{"formula": "Ag-Al-Sn compound AgAlSn", "sg": "I4mm, tetragonal", "xc": "PBEsol", "unit-cell volume [Å³]": 118.2, "number of atoms in the cell": 6}
{"formula": "mercury platinum fluoride (HgPtF6)", "sg": "R-3m, rhombohedral", "xc": "PBEsol", "remark": "doubtful", "cell volume V (hexagonal axes, Z = 3) [Å³]": 366.2}
{"formula": "InAl4P3As2", "sg": "R3m", "xc": "PET-OMat-S (machine-learned potential)", "volume of the unit cell (hexagonal axes) [Å³]": 688.8, "number of formula units Z": 3}
{"formula": "lead sulfide (PbS)", "sg": "I41/amd, tetragonal", "xc": "r2SCAN+rVV10", "unit cell volume (Z = 8) [Å³]": 413.8}
{"formula": "Re", "sg": "P63/mmc", "xc": "PBEsol", "volume of the unit cell (4 atoms) [Å³]": 58.23}
{"formula": "zinc ruthenium boride (ZnRu2B2)", "sg": "P4/mbm, tetragonal", "xc": "HSE06", "unit cell volume (10 atoms) [Å³]": 101.6}
{"formula": "1T-PtTe2", "xc": "LDA", "cell volume (3 atoms) [Å³]": 71.60}
{"formula": "La8Ti7WMoSb7O48", "sg": "P312, trigonal", "xc": "r2SCAN", "unit cell volume (72 atoms) [Å³]": 985.0, "volume per atom [Å³]": 13.68}
{"formula": "NbAuAl", "sg": "P63/mmc", "xc": "r2SCAN", "unit cell volume (6 atoms) [Å³]": 100.3}
{"formula": "Cu-Zn-Al compound Cu3Zn2Al", "sg": "Cmmm, orthorhombic", "xc": "PBEsol", "volume of the conventional unit cell (Z = 2) [Å³]": 149.6}
{"formula": "Ruddlesden-Popper Sr2TiO4", "sg": "I4/mmm, tetragonal", "xc": "r2SCAN", "unit cell volume [Å³]": 190.3, "number of atoms in the cell": 14, "volume per atom [Å³]": 13.59}
{"formula": "nickel antimonide (Ni3Sb)", "sg": "P63/mmc, hexagonal", "xc": "MACE-MPA-0 (machine-learned potential)", "cell volume [Å³]": 103.5, "number of atoms in the cell": 8}
{"formula": "Nb5Se4", "sg": "I4/m", "xc": "r2SCAN", "unit cell volume [Å³]": 340.4, "number of atoms in the cell": 18}
{"formula": "Nb10C7", "sg": "C2/m", "xc": "r2SCAN", "cell volume V [Å³]": 442.7, "number of atoms in the cell": 34, "volume per atom [Å³]": 13.02}
{"formula": "PbGe4SiN8", "sg": "I-4, tetragonal", "xc": "SCAN+rVV10", "cell volume V [Å³]": 330.4, "number of formula units Z": 2, "volume per atom [Å³]": 11.80}
{"formula": "ZnSiO3", "sg": "R32", "xc": "PET-OMAD-S (machine-learned potential)", "conventional cell volume (hexagonal axes, Z = 6) [Å³]": 267.1, "volume per atom [Å³]": 8.902}